At the r²SCAN shifted to the HSE06 gap + SOC level, Bi2(AsO5)(OH) [Cm] shows a long-wavelength index of refraction of 2.18, an electronic contribution to the dielectric constant of 4.74, a refractive index at 589 nm of 2.25, a long-wavelength Δn of 0.180, a double refraction for 589 nm light of 0.206 and an Abbe number V<sub>d</sub> of 23.
At the r²SCAN shifted to the HSE06 gap level, LiVSeS [P-3m1, trigonal] shows a long-wavelength index of refraction of 3.28, an electronic contribution to the dielectric constant of 10.8, a refractive index at 589 nm of 3.11, a long-wavelength Δn of 0.924, a double refraction for 589 nm light of 0.613 and a photon energy at which the direct absorption coefficient reaches 1 μm⁻¹ of 1.56 eV.
At the r²SCAN+U shifted to the HSE06 gap level, MnSnF4 [C2/c] shows a long-wavelength index of refraction of 1.76, an electronic contribution to the dielectric constant of 3.08, a refractive index at 589 nm of 1.80, a long-wavelength Δn of 0.014, a double refraction for 589 nm light of 0.015 and an Abbe number V<sub>d</sub> of 26.
According to r²SCAN+rVV10 shifted to the HSE06 gap, CsK2SbS4 [I-42m] has a long-wavelength index of refraction of 1.89, an electronic contribution to the dielectric constant of 3.57, a refractive index at 589 nm of 1.96, a long-wavelength Δn of 0.027, a double refraction for 589 nm light of 0.028 and an Abbe number V<sub>d</sub> of 18.
At the r²SCAN+rVV10 shifted to the HSE06 gap level, RbSb2F7 [P21/c] shows a long-wavelength index of refraction of 1.63, an electronic contribution to the dielectric constant of 2.64, a refractive index at 589 nm of 1.65, a long-wavelength Δn of 0.043, a double refraction for 589 nm light of 0.047 and an Abbe number V<sub>d</sub> of 39.
According to r²SCAN shifted to the HSE06 gap, Sc6RhO12 [R-3] has a long-wavelength index of refraction of 2.72, an electronic contribution to the dielectric constant of 7.42, a refractive index at 589 nm of 2.43, a long-wavelength Δn of 0.063, a double refraction for 589 nm light of 0.775 and a photon energy at which the direct absorption coefficient reaches 1 μm⁻¹ of 1.49 eV.
According to r²SCAN+U shifted to the HSE06 gap, Mg<sub>3</sub>MnO<sub>4</sub> [Pmmm, orthorhombic] has a long-wavelength index of refraction of 1.80, an electronic contribution to the dielectric constant of 3.22, a refractive index at 589 nm of 1.82, a long-wavelength Δn of 0.021, a double refraction for 589 nm light of 0.023 and an Abbe number V<sub>d</sub> of 46.
According to r²SCAN shifted to the HSE06 gap, Li3AlF6 [Pna21] has a long-wavelength index of refraction of 1.37, an electronic contribution to the dielectric constant of 1.88, a refractive index at 589 nm of 1.37, a long-wavelength Δn of 0.005, a double refraction for 589 nm light of 0.005 and an Abbe number V<sub>d</sub> of 140. Experimentally, it has a refractive index of 1.3714.
According to r²SCAN shifted to the HSE06 gap, Sr<sub>2</sub>CuRuO<sub>6</sub> [C2/m, monoclinic] has a long-wavelength index of refraction of 3.43, an electronic contribution to the dielectric constant of 11.8, a refractive index at 589 nm of 2.71, a long-wavelength Δn of 0.401, a double refraction for 589 nm light of 1.575 and a photon energy at which the direct absorption coefficient reaches 1 μm⁻¹ of 1.42 eV.
According to r²SCAN+U shifted to the HSE06 gap, Rb<sub>2</sub>SrNiF<sub>6</sub> [Fm-3m, cubic] has a long-wavelength index of refraction of 1.48, an electronic contribution to the dielectric constant of 2.19, a refractive index at 589 nm of 1.49, an Abbe number V<sub>d</sub> of 88, a photon energy at which the direct absorption coefficient reaches 1 μm⁻¹ of 6.78 eV and a calculated absorption threshold measured from the band-gap energy of 0.26 eV.
At the r²SCAN+rVV10 shifted to the HSE06 gap level, CsDyGeI<sub>6</sub> [P312, trigonal] shows a long-wavelength index of refraction of 2.06, an electronic contribution to the dielectric constant of 4.26, a refractive index at 589 nm of 2.18, a long-wavelength Δn of 0.058, a double refraction for 589 nm light of 0.088 and an Abbe number V<sub>d</sub> of 12.
At the r²SCAN shifted to the HSE06 gap level, CsSrHgF<sub>6</sub> [Imma, orthorhombic] shows a long-wavelength index of refraction of 1.67, an electronic contribution to the dielectric constant of 2.80, a refractive index at 589 nm of 2.01, a long-wavelength Δn of 0.325, a double refraction for 589 nm light of 0.850 and a photon energy at which the direct absorption coefficient reaches 1 μm⁻¹ of 2.27 eV.